1. rhombohedral Sr<sub>2</sub>Ni<sub>16</sub>Ga intermetallic [R3m]: r2SCAN meta-GGA energy above hull 58 meV/atom, cohesive energy 4.28 eV/atom, states at Fermi level 1.01 per eV per atom, unenhanced Sommerfeld coefficient 45.2 mJ/(mol K²), density 7.99 g/cm³
2. monoclinic NiCuZn intermetallic [C2/c]: r2SCAN meta-GGA energy above hull 54 meV/atom, cohesive energy 3.45 eV/atom, states at Fermi level 0.39 per eV per atom, unenhanced Sommerfeld coefficient 2.76 mJ/(mol K²), density 8.96 g/cm³
3. hexagonal lanthanum technetium bromide La<sub>2</sub>Tc<sub>2</sub>Br [P6<sub>3</sub>/mmc]: r²SCAN+rVV10 energy above hull 0.0 meV/atom, cohesive energy 5.39 eV/atom, states at Fermi level 0.45 per eV per atom, unenhanced Sommerfeld coefficient 5.30 mJ/(mol K²), density 7.01 g/cm³
4. Sr2Pt5Ge4 [Fmmm]: r2SCAN meta-GGA energy above hull 81 meV/atom, cohesive energy 5.05 eV/atom, states at Fermi level 0.46 per eV per atom, unenhanced Sommerfeld coefficient 11.9 mJ/(mol K²), density 10.83 g/cm³, formation energy with spin-orbit coupling -0.709 eV/atom
5. YPd4Ga2 [P42/mnm]: r2SCAN meta-GGA energy above hull 54 meV/atom, cohesive energy 4.52 eV/atom, states at Fermi level 0.35 per eV per atom, unenhanced Sommerfeld coefficient 5.81 mJ/(mol K²), density 9.13 g/cm³
6. cubic MnFe<sub>15</sub> intermetallic [Pm-3m]: r2SCAN meta-GGA isochoric heat capacity (50 K) 48 J/(mol K), isochoric heat capacity (100 K) 190 J/(mol K), isochoric heat capacity (200 K) 323 J/(mol K), isochoric heat capacity (298 K) 362 J/(mol K), isochoric heat capacity (600 K) 389 J/(mol K), isochoric heat capacity (1000 K) 395 J/(mol K)
7. Nb2CrMn [Fm-3m], (110) surface, 6.5 Å film: PBEsol+DMFT electronic heat capacity coefficient γ 40.12 mJ/(mol K²)
8. tetragonal Sr<sub>3</sub>Sn<sub>4</sub>Bi intermetallic [I4/mcm]: r2SCAN meta-GGA energy above hull 13 meV/atom, cohesive energy 3.28 eV/atom, states at Fermi level 0.54 per eV per atom, unenhanced Sommerfeld coefficient 10.24 mJ/(mol K²), density 6.03 g/cm³, formation energy with spin-orbit coupling -0.708 eV/atom